## wurtzite indium monoarsenide
PBE results
conventional cell volume (Z = 2): 117.6 Å³

## Li2MgY3S6 (No. 12)
r2SCAN results
conventional cell volume (24 atoms): 477.3 Å³
volume per atom: 19.89 Å³

## WSSe (Cm)
PBE+D3(BJ) results
conventional cell volume: 447.8 Å³
number of formula units Z: 8

## calcium disulphide (No. 15)
HSE06 results
conventional cell volume (Z = 4): 269.0 Å³

## CoPt2O (No. 12)
r2SCAN results
conventional cell volume (Z = 4): 210.2 Å³

## Ag2CrZr2S6 (No. 13)
r2SCAN results
conventional cell volume: 444.4 Å³
number of atoms in the cell: 22

## YMnAl3 (Pnma)
PBE results
conventional cell volume (20 atoms): 367.8 Å³

## Mg3ZnO4 (No. 65)
MS1 results
conventional cell volume: 151.8 Å³
number of formula units Z: 2
volume per atom: 9.489 Å³

## CdSnTe2 (No. 123)
r2SCAN results
conventional cell volume: 120.2 Å³
number of atoms in the cell: 4

## Hf3SnSe5Te3 (No. 156)
rVV10 results
conventional cell volume: 339.6 Å³
number of formula units Z: 1

## vanadium trifluoride oxide (No. 1)
r²SCAN+rVV10 results
conventional cell volume (Z = 4): 241.6 Å³

## MnGeBO5 (No. 67)
r²SCAN+U results
conventional cell volume: 305.6 Å³
number of formula units Z: 4

## Hf3SnO8 (No. 65)
PBE results
conventional cell volume: 266.1 Å³
number of atoms in the cell: 24

## Ti2SeS (No. 44)
PET-MAD-S 1.6 (machine-learned potential) results
conventional cell volume: 128.0 Å³
number of formula units Z: 2

## ordered InP0.8Sb0.2 (No. 44)
SG4 results
conventional cell volume (20 atoms): 537.8 Å³

## CdZn3S3Se (Pmm2)
PBEsol results
conventional cell volume: 170.6 Å³
number of formula units Z: 1